First-principles data

1. LaSnSbO6 in P312: DFT (r2SCAN) calculated min. direct gap 4.15 eV, calculated band gap including spin-orbit coupling 4.00 eV
2. La4Ni3Ge in Amm2: DFT (r2SCAN) formation energy -0.41 eV atom⁻¹
3. K4P3 in Cmcm, holes: HSE06+SOC Seebeck coefficient (1e+18 cm⁻³ doping, 600 K) 0 uV/K, Seebeck coefficient (1e+19 cm⁻³ doping, 600 K) 0 uV/K, Seebeck coefficient (1e+21 cm⁻³ doping, 600 K) -5 uV/K
4. film of hexagonal ZnO(10-10) on zircon GdVO4(110): r²SCAN+rVV10 with HSE06 band edges (remark: 4f levels left out) band offset VBM(ZnO) − VBM(GdVO4) 0.852 eV, band offset CBM(ZnO) − CBM(GdVO4) -1.09 eV
5. Pt2Ga2Al in P-3m1: DFT (r2SCAN) first-neighbor distance r(Pt–Ga) 2.50 Å, first-neighbor distance r(Pt–Al) 2.59 Å
6. Hf3O5(O2) in Immm: r²SCAN+rVV10 calculated min. direct gap 3.60 eV
7. Cd4Be3Si3O12S in P-43n: DFT (r2SCAN) G-modulus 44.4 GPa, Young's modulus E 119 GPa, Poisson coefficient 0.34, density ρ 4.30 g/cc, bulk modulus B 123 GPa, universal anisotropic index 0.09
8. Pb6WO6(BO3)2 in Cmcm: r²SCAN+rVV10 formation energy -1.87 eV atom⁻¹
9. FePd6Sb in P4/mmm: DFT (r2SCAN) n(Sb 5p) per atom summed over filled states 3.1, normalized first moment of the occupied Sb 5p projected density of states about E_F -4.86 eV
10. Cu(111)/ZrO2-terminated BaZrO3(001) stack: r²SCAN+rVV10 with HSE06 band edges Schottky barrier height for electrons 1.68 eV
11. T-YNbO4, H_{i}, in the growth that favours it most: r²SCAN with HSE06 band edges ΔE_f(q = +1) with the Fermi energy at the VBM -1.80 eV, ΔE_f(q = 0) with the Fermi energy at the VBM 2.51 eV, ΔE_f(q = -1) with the Fermi energy at the VBM 6.29 eV
12. PbMn5Br12 in C2/m: r²SCAN+U+rVV10 conduction-band mass along the layers 1.2 m0, electron density-of-states effective mass 3.8 m0, effective density of states in the conduction band at 300 K 1.8e+20 cm^-3, energy of the next same-spin conduction band above the lowest conduction band 0.00 eV, separation between E_c↑ and E_c↓ 0.36 eV, effective mass of holes 3.2 m0
13. Cs3K2PuF9 in P-3m1: DFT (r2SCAN) separation of the two highest valence bands in the VBM spin channel 0.25 eV, ΔE to VB top of opposite spin 0.82 eV
14. cubic BAs, Be_{B}-Be_{B} pair: hybrid DFT (HSE06) (remark: shallow levels aren't counted) maximum stable defect charge q 0 e, lower limit of the stable charge-state range -2 e
15. TiCu8Zn2 in C2/m: DFT (r2SCAN) mean Bader effective charge Q_B of Ti 1.41 e, mean Bader effective charge Q_B of Cu -0.23 e, mean Bader effective charge Q_B of Zn 0.20 e
16. Sr2Zn3O5 in Immm: hybrid DFT (HSE06) ε_∞ 3.94, optical index n 1.98, n_max − n_min 0.080, reflectance R (hν < E_g) 0.109, electronic polarizability α_e 15.3 Å³ per formula unit
17. (021)-oriented KVP2S7 surface in C2, top layer S, then S and P, from the bulk band edges: hybrid DFT (HSE06) surface ionisation energy 6.37 eV
18. SrHfV2O8 in C2/m, (001) surface, ending in half a plane of Sr over O, from the bulk band edges: hybrid DFT (HSE06) surface ionisation energy 6.46 eV
19. Sr2Ir4GeSb3 in P-4m2: DFT (r2SCAN) absolute value of the nuclear quadrupole coupling constant of germanium 33.0 MHz, max. NQR freq. (Ge) 5.50 MHz
20. Pb2GdAl3O8 in Pn-3m: DFT (r2SCAN) electric field gradient V_zz at Al -1.78 ×10²¹ V/m², EFG asymmetry parameter η at the Al site 0.57, absolute value of the nuclear quadrupole coupling constant of aluminum 6.30 MHz, max. NQR freq. (Al) 1.79 MHz
21. Li2ZrGeS4 in P2/m: r²SCAN shifted to the HSE06 gap calculated onset energy in excess of the band gap E_g 1.20 eV, optical absorption edge at 10 μm⁻¹ (direct transitions only) 2.16 eV, direct absorption coefficient at 589 nm 8.5 per μm, photovoltaic efficiency limit of a 0.5 μm film from direct optical transitions 5.9 %
22. Ag3O4 in P21/c: DFT (r2SCAN) (remark: metallic, and in good metals electrons carry most of the heat) Pugh's ratio B/G 2.71, compressional wave velocity 4.13 km/s, transverse wave speed c_T 2.05 km/s, Debye velocity 2.30 km/s, Debye temperature 291 K, minimum lattice thermal conductivity κ_min 0.83 W/(m K)
23. Ca6Ir5Al7 in P63/mcm: DFT (r2SCAN) average atomic basin volume of calcium from Bader analysis 13.0 Å3, average atomic basin volume of iridium from Bader analysis 35.0 Å3, average atomic basin volume of aluminum from Bader analysis 11.7 Å3
24. HgZnSe2 in I-42d, Se_{Zn}: r²SCAN+rVV10 with HSE06 band edges (remark: further charges may be stable) (+/2+) thermodynamic transition level above the valence band edge 0.21 eV, (+/2+) thermodynamic transition level below the conduction band edge 0.79 eV, (0/+) thermodynamic transition level above the valence band edge 0.42 eV, (0/+) thermodynamic transition level below the conduction band edge 0.58 eV